Simulation summary

Compound & Symmetry & Theory & Result \\
\hline
C10H4F2O2S & Pnma & r²SCAN+D3(BJ) & cell volume 842.8 Å³; number of formula units Z 4 \\
Eu2Pt6Si & C2/m & PET-OMat-S (machine-learned potential) & cell volume 334.4 Å³; number of atoms in the cell 18 \\
Na3Pu2Cl8 & C2/m & r²SCAN+rVV10 & cell volume (Z = 2) 712.1 Å³ \\
BiScO2S & P4mm & BEEF-vdW & cell volume 91.67 Å³; number of atoms in the cell 5 \\
Cr2Ni & Fd-3m & HSE06 & cell volume (24 atoms) 270.3 Å³ \\
Tl3InGa2C3 & P-62m & PBEsol & cell volume 168.0 Å³; number of atoms in the cell 9 \\
Mg4Zn2Se5Te & P3m1 & PBEsol & cell volume (12 atoms) 310.6 Å³; volume per atom 25.88 Å³ \\
Ti2Nb3CrN6 & P3m1 & PBEsol & cell volume 117.1 Å³; number of formula units Z 1 \\
delafossite LuAgO2 & - & r2SCAN & cell volume (hexagonal axes) 187.2 Å³; number of formula units Z 3 \\
Fe2Ni3Cu & P4/mmm & PBEsol & cell volume (6 atoms) 64.60 Å³ \\
Ni16Ti7SbO32 & P-43m & PBEsol & cell volume 571.2 Å³; number of atoms in the cell 56; volume per atom 10.20 Å³ \\
Ba3In2O6 & I4/mmm & r2SCAN & cell volume (Z = 2) 382.4 Å³ \\
α-potassium bifluoride & - & r2SCAN & cell volume 212.1 Å³; number of atoms in the cell 16 \\
PdSbAs & P213 & r²SCAN+rVV10 & cell volume (12 atoms) 244.6 Å³ \\
HfCr3Ge2 & P63/mmc & r2SCAN & cell volume (12 atoms) 184.8 Å³ \\
SrCaTe2 & P63/mmc & r²SCAN+rVV10 & cell volume 276.5 Å³; number of atoms in the cell 8; volume per atom 34.56 Å³ \\